Computed values

formula & space group & system & functional & remark & result & observed \\
\hline
amorphous Ge0.12Te0.38Se0.5 & - & - & r2SCAN+rVV10 & a learned potential made the glass & harmonic heat capacity at 500 K 0.254 J g⁻¹ K⁻¹; harmonic heat capacity at 600 K 0.255 J g⁻¹ K⁻¹ & - \\
Bi3Mn2 & R-3c & - & r2SCAN meta-GGA & - & plasma energy ħω_p 4.01 eV; √⟨v_F²⟩ 5.56 ×10⁵ m/s; ρ_0λ product 18.9 ×10⁻¹⁶ Ω m²; minimum unscreened plasma frequency 3.89 eV; largest principal plasma frequency 4.22 eV; resistivity × MFP along the best axis 16.7 ×10⁻¹⁶ Ω m² & - \\
FrHgI3 & C2/m & - & r2SCAN+rVV10 & - & ΔE_hull 7 meV atom⁻¹; density 5.84 g cm⁻³; formation enthalpy with spin-orbit coupling -0.908 eV per atom & - \\
sapphire (alumina) & - & 300 K & r2SCAN meta-GGA & - & phonon thermal conductivity 36 W/m·K; isotopically pure κ_ph 36 W/m·K; phonon thermal conductivity κ_ph in grains of size 100 nm 21 W/m·K; phonon thermal diffusivity D_ph 12 mm²/s; constant-volume heat capacity 3.08 MJ/(m³ K); heat-capacity-weighted anharmonic linewidth-to-frequency ratio in percent 0.73 & thermal conductivity = 36 W/(m K) (α, 300 K) \\
Al8IrLa2 & P4/mmm & - & r2SCAN meta-GGA & - & Ir–Al nearest-neighbor distance 2.56 Å; closest Al–Al contact distance 2.65 Å; La–Al nearest-neighbor distance 3.10 Å & - \\
CsNO2 & P3121 & - & r2SCAN meta-GGA & - & Cs 5p electron count per atom (filled states) 6.0; band center ε_5p − E_VBM of occupied Cs states -7.31 eV; N 2p electron count per atom (filled states) 2.6; band center ε_2p − E_VBM of occupied N states -6.02 eV; O 2p electron count per atom (filled states) 4.5; band center ε_2p − E_VBM of occupied O states -3.79 eV & - \\
Co2HfMg & P4/mmm & - & r2SCAN + SOC & - & magnetic anisotropy energy density 2.22 MJ/m³; magneto-crystalline anisotropy energy E_MCA 0.42 meV per magnetic atom & - \\
La2Pt2O5 & P42/m & at 300 K & r2SCAN meta-GGA & - & frequency ω at which the normalized cumulative κ_L of 100 nm grains reaches 50% 73 1/cm; frequency ω at which the normalized cumulative κ_L of 100 nm grains reaches 90% 162 1/cm & - \\
B4 magnesium selenide & - & -4.5% equibiaxial strain in (10-10), other strain components zero & r2SCAN meta-GGA & without LO-TO splitting & highest-frequency Γ mode without LO–TO splitting 327 1/cm & - \\
BaAu2Si2 & Fddd & - & r2SCAN meta-GGA & - & interband part of Im ε(ω) at a photon energy of 3 eV 11; interband part of Im ε(ω) at a photon energy of 5 eV 5.8 & - \\
Cl17PW6 & C2 & - & r2SCAN+U+rVV10 & - & W–Cl nearest-neighbor distance 2.31 Å; W–P nearest-neighbor distance 2.50 Å & - \\
HgZnO2 & Pna21 & - & r2SCAN shifted to the HSE06 gap & - & photon energy at which the direct absorption coefficient reaches 1 μm⁻¹ 2.93 eV; computed offset of the absorption onset above the band gap 0.28 eV; photon energy at which the direct absorption coefficient reaches 10 μm⁻¹ 3.48 eV; coefficient of direct absorption for 589 nm light 0.00 per μm; maximum theoretical PV efficiency for a 0.5-micrometer-thick absorber (direct absorption only) 4.8 % & - \\
FGeSr & R-3m & - & SOGGA11 & doubtful: it relaxed to a cell whose proportions differ from the given one's by over 8% & bulk modulus 34 GPa & - \\
BiGaHRb & P3m1 & - & MACE-MPA-0 (machine-learned potential) & - & stiffness matrix element C44 8.17 GPa; ν (Hill average) 0.315; longitudinal wave speed c_L in a polycrystal 2.495 km/s; speed of sound (shear waves, polycrystal) 1.297 km/s; Debye temperature from elastic constants 141.7 K & - \\
In5Pt2Sc4 & P2/m & - & r2SCAN meta-GGA & - & Sc 3d PDOS at E_F (states/eV/Sc atom) 0.74; Pt 5d PDOS at E_F (states/eV/Pt atom) 0.14; In 5s PDOS at E_F (states/eV/In atom) 0.039; In 5p PDOS at E_F (states/eV/In atom) 0.34 & - \\
Sr3Ti2VN6 & P4/nmm & - & r2SCAN meta-GGA & - & density 4.79 g cm⁻³; energy relative to competing phases 46 meV atom⁻¹; cohesive energy per atom 5.51 eV per atom; N(E_F) 0.09 per eV per atom & - \\
Ba3OSi & Imma & 1.5 GPa & DFT (PBEsol) & - & lowest zone-center optical phonon frequency (negative if imaginary) 14.41 1/cm & - \\
C12H14O2 & P-1 & - & r2SCAN+rVV10 shifted to the HSE06 gap & - & computed offset of the absorption onset above the band gap 0.10 eV; photon energy at which the direct absorption coefficient reaches 10 μm⁻¹ 3.29 eV; coefficient of direct absorption for 589 nm light 0.00 per μm; maximum theoretical PV efficiency for a 0.5-micrometer-thick absorber (direct absorption only) 2.4 % & - \\
NO2F & Cmcm & temperature: 77 & self-consistent phonons (a learned potential corrected by r2SCAN+rVV10, on DFT's structure as the potential relaxed it when warm) & - & SCPH static frequency of the lowest cell-doubling phonon at 77 K with an r2SCAN-corrected MLIP 24 1/cm; anharmonicity score σ^A with quantum zero-point fluctuations at 77 K from SCPH using an r2SCAN-corrected machine-learned potential 0.26; SCPH volume V at T = 77 K with an interatomic potential corrected to the r2SCAN level 13.31 Å³/atom; vibrational free energy F_vib at T = 77 K (SCPH, r²SCAN-corrected ML potential) 95.9 meV atom⁻¹ & - \\
Al5S21Y9 & R3 & - & r2SCAN meta-GGA & - & ΔE_hull 7 meV atom⁻¹; cohesive energy per atom 5.34 eV per atom; density 3.63 g cm⁻³ & - \\
BiSiSe3 & R-3 & holes & HSE06 + SOC & - & S at carrier concentration 1e+18 cm⁻³ and T = 600 K 504 uV/K; S at carrier concentration 1e+19 cm⁻³ and T = 600 K 310 uV/K; S at carrier concentration 1e+20 cm⁻³ and T = 600 K 144 uV/K; S at carrier concentration 1e+21 cm⁻³ and T = 600 K 54 uV/K & - \\
AlGa3Pd4Y2 & P-4m2 & - & r2SCAN meta-GGA & - & principal component of the electric field gradient at the yttrium site 3.66 ×10²¹ V/m²; electric field gradient asymmetry η at the yttrium nucleus 0.27; principal component of the electric field gradient at the aluminum site -1.53 ×10²¹ V/m²; electric field gradient asymmetry η at the aluminum nucleus 0.00; absolute value of eQV_zz/h at the aluminum nucleus 5.42 MHz; highest zero-field quadrupole resonance frequency of the Al nuclei 1.63 MHz & - \\
Ni3In/SiO2 interface & - & - & r2SCAN with HSE06 band edges & a learned potential made the glass; doubtful & barrier height Φ_Bp 5.177 eV & - \\
Fe5Sn2Si & Cmmm & - & DFT (PBEsol) & not the ground state & near-E_F spin polarization 14.46 %; highest spin magnetic moment among all atomic sites 2.590 Bohr magnetons & - \\